Compound & Space group & Functional & Result \\
\hline
ZrFePd2 & I4/mmm, no. 139 & HSE06 hybrid DFT & unit-cell volume (Z = 2) 128.4 Å³ \\
Co3CuO & Pm-3m & BEEF-vdW & unit-cell volume 54.69 Å³; number of atoms in the cell 5; volume per atom 10.94 Å³ \\
Ba5Se3STe & Cm, no. 8 & HSE06 hybrid DFT & unit-cell volume (20 atoms) 743.2 Å³ \\
NdPtSn & Pnma & r2SCAN meta-GGA & unit-cell volume (12 atoms) 278.5 Å³; volume per atom 23.21 Å³ \\
In2Ga2P3As & Cm, no. 8 & DFT (PBE) & unit-cell volume (16 atoms) 389.4 Å³ \\
GaAlAs2 & P3m1, no. 156 & SevenNet-0 (machine-learned potential) & unit-cell volume 94.82 Å³; number of formula units Z 1 \\
TiV2Rh9 & P-3m1, no. 164 & MACE-MPA-0 (machine-learned potential) & unit-cell volume 168.9 Å³; number of formula units Z 1 \\
TiMo2 & I4/mmm & r2SCAN meta-GGA & unit-cell volume 94.14 Å³; number of atoms in the cell 6; volume per atom 15.69 Å³ \\
Fe4PtPd & F-43m, no. 216 & EAM (force field) & unit-cell volume 300.4 Å³; number of atoms in the cell 24; volume per atom 12.52 Å³ \\
Sr5P8 & C2/m & r2SCAN meta-GGA & unit-cell volume 673.7 Å³; number of formula units Z 2; volume per atom 25.91 Å³ \\
PbIn16Se7S16 & C2, no. 5 & HSEsol & unit-cell volume (Z = 4) 4795 Å³; volume per atom 29.97 Å³ \\
vanadium monosulfide & P6_3/mmc, no. 194 & r2SCAN meta-GGA & unit-cell volume 62.68 Å³; number of formula units Z 2; volume per atom 15.67 Å³ \\
BaAl2Te4 & I422, no. 97 & PET-MAD-S 1.6+D3(BJ) (machine-learned potential) & unit-cell volume 487.3 Å³; number of atoms in the cell 14 \\
PrNi2B2C & I4/mmm & r2SCAN meta-GGA & unit-cell volume 136.9 Å³; number of atoms in the cell 12 \\
Ag2SeS3Ta2O14 & Pm, no. 6 & HSE06+D3 & unit-cell volume (Z = 1) 314.7 Å³ \\
Nb3Ag & P4/nmm, no. 129 & HSE06 hybrid DFT & unit-cell volume 142.2 Å³; number of formula units Z 2 \\
YCuSnS3 & Ama2 & DFT (PBEsol) & unit-cell volume (24 atoms) 496.5 Å³ \\
PdTa2S4Se2 & C2/m & rVV10 & unit-cell volume (18 atoms) 377.5 Å³ \\
Ag4Bi2O5 & Pnna, no. 52 & r2SCAN meta-GGA & unit-cell volume (Z = 4) 727.8 Å³ \\
W2MnB2 & P4/mbm, no. 127 & r2SCAN meta-GGA & unit-cell volume 106.1 Å³; number of atoms in the cell 10; volume per atom 10.61 Å³ \\
YIn7N8 & P4/mmm, no. 123 & DFT-LDA & unit-cell volume 201.8 Å³; number of formula units Z 1 \\
RhPt4Au4 & I4/mmm & HSE06 hybrid DFT & unit-cell volume 287.7 Å³; number of formula units Z 2; volume per atom 15.98 Å³ \\
Rb2NaScCl6 & Fm-3m, no. 225 & r²SCAN+rVV10 & unit-cell volume (40 atoms) 1084 Å³ \\
CdAl4P4Se & R3m, no. 160 & PET-OMat-S (machine-learned potential) & unit-cell volume (hexagonal axes) 667.6 Å³; number of atoms in the cell 30 \\
uranium arsenide & Pm-3m, no. 221 & r2SCAN meta-GGA & unit-cell volume 44.35 Å³; number of formula units Z 1; volume per atom 22.18 Å³ \\
AgAuIn2S4 & I-4, no. 82 & GAM & unit-cell volume (16 atoms) 418.0 Å³ \\
CsCl-type MgRh & Pm-3m & PET-MAD-S 1.6 (machine-learned potential) & unit-cell volume (Z = 1) 29.41 Å³; volume per atom 14.71 Å³ \\
MgVIrZn & F-43m, no. 216 & HSE06 hybrid DFT & unit-cell volume (Z = 4) 227.0 Å³ \\
C8F & P-6m2, no. 187 & r2SCAN meta-GGA & unit-cell volume (9 atoms) 91.17 Å³; volume per atom 10.13 Å³ \\
W6Se3S & Amm2, no. 38 & GFN1-xTB (tight binding) & unit-cell volume 339.5 Å³; number of formula units Z 2 \\
Be2PbSiP4 & I-4 & r2SCAN meta-GGA & unit-cell volume (16 atoms) 299.0 Å³ \\
RuPt2Ni2Ga5 & P4mm, no. 99 & DFT (PBEsol) & unit-cell volume 133.1 Å³; number of formula units Z 1 \\